First-principles data

Calculations on GaIrSr [P-6m2] with DFT (r2SCAN) yield a calculated fundamental gap including spin–orbit effects of 0.00 eV.
With r2SCAN+rVV10, we obtain for ZnBaSb2 [Pnma] a calculated fundamental gap including spin–orbit effects of 0.00 eV.